Sr₂AsN₂ (C2/m, no. 12)
functional: DFT (r2SCAN)
energy above hull (E_hull): 84 meV/atom
cohesive energy per atom: 4.03 eV/atom
ρ_calc: 3.98 g/cc

In₂CeLiCl₆ (C2/m, no. 12)
functional: r2SCAN+U
energy above hull (E_hull): 44 meV/atom
ρ_calc: 3.45 g/cc

PrTm3S6 (P21/m)
functional: DFT (r2SCAN)
remark: 4f levels left out
energy above hull (E_hull): 0.0 meV/atom
ρ_calc: 6.06 g/cc

KBa2InI6 (R3)
functional: r2SCAN+rVV10
energy above hull (E_hull): 91 meV/atom
cohesive energy per atom: 3.28 eV/atom
ρ_calc: 3.93 g/cc
energy of formation including the spin-orbit interaction: -1.593 eV/atom